Calculated properties

Within r²SCAN, tetragonal B₂Ir₅Mg₂Ti (P4/mbm, #127) is found to have an interband imaginary permittivity ε″ at 3 eV of 20 and an interband imaginary permittivity ε″ at 5 eV of 10. orthorhombic CuMg₃O₄ (Cmmm, #65) was studied in r2SCAN and HSE06, where its largest ω_LO among the polar modes equals 733 cm-1. Within HSE, the Au_{Pd} defect in monoclinic Cs₂PdSb₂ (C2/c, #15) (on 1 of 6 sublattice sites) is found to have a calculated widest DOS gap near the Fermi level E_F of 0.827 eV, a calculated E_gap (HOMO-LUMO) of 0.240 eV, a net μ_spin per cell of 1 μ_B and a maximum site-projected spin moment of 0.107 μ_B. Within r²SCAN, tetragonal Sb₄Sc₅Te (I4/m, #87) is found to have a phonon cutoff energy of 29 meV. orthorhombic Ag₂Mg₂Zr₃ (Cmmm, #65) was studied in r²SCAN, where its EFG tensor eigenvalue V_zz for Mg equals -0.48 ×10²¹ V/m², its Mg-site field-gradient asymmetry parameter equals 0.43, its abs(C_Q) for Mg equals 2.29 MHz, its highest zero-field quadrupole resonance frequency of the Mg nuclei equals 0.664 MHz, its EFG tensor eigenvalue V_zz for Ag equals 1.41 ×10²¹ V/m² and its Ag-site field-gradient asymmetry parameter equals 0.23. Within r2SCAN+rVV10, monoclinic Ba₂Cs₃Se₆U (C2/m, #12) is found to have a convex hull distance ΔE_hull of 0.0 meV per atom, a cohesive energy per atom of 4.24 eV atom⁻¹, a calculated density of 5.14 g/cm^3 and a ΔE_f with SOC of -1.834 eV atom⁻¹. Within r²SCAN, monoclinic B₅Be₆CsNa₂O₁₅ (C2, #5) is found to have a largest phonon frequency in the Brillouin zone of 1479 cm-1, a frequency of the highest longitudinal optical (LO) mode at the Γ point of 1479 cm-1, a ⟨ω_ph⟩ of 597 cm-1, a Debye temperature Θ_D based on the mean phonon frequency ⟨ω⟩ of 1146 K, a maximum phonon gap of 128 cm-1 and an energy of zero-point lattice vibrations of 111.1 meV per atom. The 189Os Mössbauer spectrum of trigonal O₆OsScSr (P312, #149) was studied in r²SCAN, where its Os IS (vs. 189Ir source) equals -1.86 mm/s. tetragonal F₈LaNa₂Sr (I4̄m2, #119) was studied in r²SCAN, where its resistivity–mean free path product along the worst axis equals 223 ×10⁻¹⁶ Ω m² and its degree of transport spin polarisation equals -100 %. The Sr 3d core level of tetragonal AgPt₂Sr₅ (I4/mcm, #140) (reference: strontium, in space group 225) was studied in r²SCAN, where its binding energy with respect to E_F equals 133.38 eV, its ΔBE equals -0.82 eV, its initial-state BE shift equals -0.90 eV and its final-state relaxation component of ΔBE equals 0.09 eV. Within r²SCAN, triclinic AgGa₈Zn₂ (P1̄, #2) is found to have a plasma frequency ω_p of 7.25 eV, a root-mean-square Fermi velocity of 10.8 ×10⁵ m/s, a ρλ of 10.8 ×10⁻¹⁶ Ω m², a smallest intraband plasma frequency of 6.34 eV, a ħω_p (max) of 8.29 eV and a ρλ along the most favorable axis of 8.56 ×10⁻¹⁶ Ω m². A (021)-oriented surface of orthorhombic Rb₂Te₂ (Pbam, #55) was studied in r2SCAN+rVV10, where its E_surf equals 0.3 J/m^2.